Calculated properties

orthorhombic PtMoO4 in Pnc2, orthorhombic by PBEsol+DMFT → Sommerfeld coefficient 3.084 mJ/(mol K²)